Calculated properties

VW4MnZn6Al12 (space group Pm) by vdW-DF-cx -> total spin moment 0.00 μB/formula unit
Mn2NiZn (space group P4/mmm) by PBEsol (remark: another spin order may be lower) -> net magnetic moment per formula unit 7.55 μB